TlAuBi2 [P4/mmm] by SCAN -> conventional cell volume 107.7 Å³, number of formula units Z 1
Rb2NbO2F3 [Pnma] by r2SCAN -> conventional cell volume (32 atoms) 556.2 Å³